First-principles data

r²SCAN+rVV10 gives tetragonal Ag2CuSiTe4 (I-4) an occupied Te 5s band centre relative to E_F of -11.35 eV, a Te 5p orbital occupancy per atom of 4.5 and an occupied Te 5p band centre relative to E_F of -2.83 eV.
r²SCAN predicts that MnInCr4S8 (F-43m) has an occupied Cr 3d band centre relative to E_F of -3.39 eV, a S 3p orbital occupancy per atom of 4.8 and an occupied S 3p band centre relative to E_F of -4.51 eV.
r²SCAN predicts that rhombohedral SScTeY (R3m) has an occupied Te 5p band centre relative to E_F of -4.06 eV, a S 3p orbital occupancy per atom of 4.6 and an occupied S 3p band centre relative to E_F of -5.79 eV.
r²SCAN+rVV10 gives tetragonal SbSn2Te (I41/amd) an occupied Sb 5p band centre relative to E_F of -2.90 eV, a Te 5s orbital occupancy per atom of 1.8, an occupied Te 5s band centre relative to E_F of -11.55 eV, a Te 5p orbital occupancy per atom of 4.2 and an occupied Te 5p band centre relative to E_F of -3.11 eV.
r²SCAN gives tetragonal AgLaNiP2 (P4/nmm) an occupied Ag 4d band centre relative to E_F of -5.33 eV, a P 3p orbital occupancy per atom of 3.8 and an occupied P 3p band centre relative to E_F of -3.93 eV.
r²SCAN predicts that monoclinic C3TeY6 (P21/m) has an occupied Te 5p band centre relative to E_F of -4.08 eV.
r²SCAN+rVV10 predicts that La4AsTe3 (Cmmm) has an occupied As 4p band centre relative to E_F of -2.76 eV, a Te 5s orbital occupancy per atom of 1.6, an occupied Te 5s band centre relative to E_F of -12.12 eV, a Te 5p orbital occupancy per atom of 4.4 and an occupied Te 5p band centre relative to E_F of -3.89 eV.
r²SCAN+rVV10 predicts that tetragonal Br6Rb4Tl (P4/mnc) has an occupied Br 4p band centre relative to E_F of -2.20 eV.
r²SCAN predicts that Hf4Ti2C3Sb3 (C2/c) has an occupied Sb 5s band centre relative to E_F of -10.08 eV, a Sb 5p orbital occupancy per atom of 3.5 and an occupied Sb 5p band centre relative to E_F of -3.72 eV.
r²SCAN+rVV10 predicts that monoclinic GeTe5Y6 (C2/m) has an occupied Te 5s band centre relative to E_F of -12.76 eV, a Te 5p orbital occupancy per atom of 4.6 and an occupied Te 5p band centre relative to E_F of -4.42 eV.
r²SCAN gives cubic AlCr4MnS8 (F-43m) an occupied S 3p band centre relative to E_F of -4.64 eV.
r²SCAN predicts that La2Co3IrAs4 (P-4m2) has an occupied Ir 5d band centre relative to E_F of -2.91 eV, an As 4s orbital occupancy per atom of 1.5, an occupied As 4s band centre relative to E_F of -11.77 eV, an As 4p orbital occupancy per atom of 3.6 and an occupied As 4p band centre relative to E_F of -4.20 eV.
r²SCAN+rVV10 predicts that orthorhombic Cr2InTe8V2 (Imm2) has an occupied V 3d band centre relative to E_F of -1.51 eV, a Te 5s orbital occupancy per atom of 1.8, an occupied Te 5s band centre relative to E_F of -11.10 eV, a Te 5p orbital occupancy per atom of 4.4 and an occupied Te 5p band centre relative to E_F of -2.70 eV.
r²SCAN+rVV10 predicts that rhombohedral BiLa2Te (R-3m) has an occupied Bi 6p band centre relative to E_F of -2.37 eV, a Te 5s orbital occupancy per atom of 1.6, an occupied Te 5s band centre relative to E_F of -12.17 eV, a Te 5p orbital occupancy per atom of 4.4 and an occupied Te 5p band centre relative to E_F of -3.96 eV.
r²SCAN gives LaEuPd4P4 (P4/mmm) an occupied Eu 4f band centre relative to E_F of -0.40 eV, a Pd 4d orbital occupancy per atom of 9.2, an occupied Pd 4d band centre relative to E_F of -3.55 eV, a P 3p orbital occupancy per atom of 3.5 and an occupied P 3p band centre relative to E_F of -4.56 eV.
r²SCAN+rVV10 gives tetragonal AsSe4Sn5 (I4/m) an occupied As 4p band centre relative to E_F of -3.09 eV, a Se 4p orbital occupancy per atom of 4.5 and an occupied Se 4p band centre relative to E_F of -3.41 eV.
r²SCAN+rVV10 gives Rb2UTe4 (I4/mmm) an occupied Te 5s band centre relative to E_F of -10.26 eV, a Te 5p orbital occupancy per atom of 4.4 and an occupied Te 5p band centre relative to E_F of -1.79 eV.
r²SCAN gives hexagonal C2PSiZr4 (P-6m2) an occupied P 3p band centre relative to E_F of -3.07 eV.
r²SCAN gives monoclinic AsGe3S2Y6 (C2/m) an occupied As 4s band centre relative to E_F of -10.49 eV, an As 4p orbital occupancy per atom of 3.9, an occupied As 4p band centre relative to E_F of -2.37 eV, a S 3p orbital occupancy per atom of 4.7 and an occupied S 3p band centre relative to E_F of -4.28 eV.
r²SCAN gives monoclinic Cu3S3SeSn (Cm) an occupied Se 4p band centre relative to E_F of -3.40 eV, a S 3p orbital occupancy per atom of 4.8 and an occupied S 3p band centre relative to E_F of -3.95 eV.
r²SCAN+rVV10 predicts that trigonal GaPd2Te3 (P-3m1) has an occupied Te 5s band centre relative to E_F of -11.77 eV, a Te 5p orbital occupancy per atom of 4.1 and an occupied Te 5p band centre relative to E_F of -3.50 eV.
r²SCAN+rVV10 gives BaEuMgSb2 (Cmc21) an occupied Sb 5s band centre relative to E_F of -9.26 eV, a Sb 5p orbital occupancy per atom of 4.5 and an occupied Sb 5p band centre relative to E_F of -2.35 eV.
r²SCAN predicts that Sc6GeAs5 (C2/m) has an occupied As 4s band centre relative to E_F of -10.37 eV, an As 4p orbital occupancy per atom of 4.0 and an occupied As 4p band centre relative to E_F of -2.28 eV.
r²SCAN+rVV10 predicts that monoclinic Ge2SbTe3Y6 (C2/m) has an occupied Te 5p band centre relative to E_F of -3.92 eV.